Calculated properties

Formula, Symmetry, Functional, Remark, Result
Mn3V3Si2, No. 224, r2SCAN-L, doubtful; another spin order may be lower, total magnetic moment per formula unit 2.40 μB
U3ReO12, No. 229, DFT (PBEsol), another spin order may be lower, magnetic moment per formula unit 0.8 μB
BiGaO3, No. 161, r2SCANh, -, total spin moment per formula unit 0.00 μB
Sr2CdH4F2, No. 139, DFT (r2SCAN), -, total spin moment 0.00 μB per formula unit
Li2EuAu2, No. 164, DFT (PBE), -, net moment 0.00 μB/formula unit
SrCoRhGe2, I-4m2, DFT (r2SCAN), -, magnetic moment per formula unit 0.00 μB
Li4AgO3, Pmmm, DFT (r2SCAN), the magnetic order is undecided, magnetic moment 1.00 μB/formula unit
Li2SeCl6, No. 162, DFT (r2SCAN), -, net moment 0.00 μB/formula unit
Ti3VCrN5, No. 160, MGGAC, another spin order may be lower, total spin moment 3.29 μB/formula unit
K2BeSiS4, No. 13, DFT (r2SCAN), -, net magnetic moment 0.00 μB/formula unit
Mn2F5, No. 2, DFT (PBE), -, total spin moment 0.00 μB per formula unit
YbNbSiO5, No. 2, DFT (r2SCAN), the magnetic order is undecided, total spin moment 0.00 μB/formula unit
Ac2ZnO4, Pnma, hybrid DFT (HSE06), -, total magnetic moment per formula unit 0.00 μB
V3Be2, No. 127, DFT (r2SCAN), -, total magnetic moment 0.00 μB/formula unit
Hf2WTiO8, No. 44, DFT (r2SCAN), doubtful; another spin order may be lower, total magnetization per formula unit 2.00 Bohr magnetons
Li6WN4, No. 137, r2SCAN+rVV10, -, total spin moment 0.00 μB per formula unit
Pb2BiVO6, No. 123, DFT (PBEsol), not the ground state, total magnetic moment 1.00 μB/formula unit
Ba4Y2Cu6O13, Fmmm, r2SCAN+U, -, total magnetic moment per formula unit 0.00 μB
MnRh3Al4, No. 229, revTPSS, -, total magnetization 0.00 μB per formula unit
Cu2MgMn3O8, No. 166, LDA+U, -, magnetic moment 9.00 μB/formula unit
BaFeN3, No. 26, DFT (r2SCAN), -, magnetic moment per formula unit 0.00 μB
L21 TmAu2In, -, DFT (PBE), 4f moments left out, net moment 0.00 μB/formula unit
KMnP, No. 129, DFT (r2SCAN), -, magnetic moment per formula unit 0.00 μB
SnCl2·H2O, No. 62, DFT (r2SCAN), -, total magnetic moment per formula unit 0.00 μB
Cu2NiTi3S8, No. 166, DFT (PBE), other calculations of this phase find no net moment, net moment 1.52 μB/formula unit
Sc4PtB2As, No. 140, DFT (r2SCAN), the magnetic order is undecided, magnetic moment 0.68 μB/formula unit
L12 CrPt3, No. 221, DFT (r2SCAN), the magnetic order is undecided, total magnetic moment per formula unit 0.00 μB
BaNi2Ge2O7, No. 139, r2SCAN+rVV10, not the ground state, total spin moment 4.00 μB per formula unit
ZrRhCoAl, No. 216, vdW-DF2, not the ground state, magnetic moment per formula unit 0.99 μB
VCl3, No. 167, SCAN, -, total spin moment per formula unit 2.0 μB
Ca3YTi4O12, No. 6, r2SCAN+rVV10, the magnetic order is undecided, total spin moment 0.93 μB/formula unit
BaCr2Te4, No. 62, r2SCAN+rVV10, the magnetic order is undecided, magnetic moment 6.00 μB/formula unit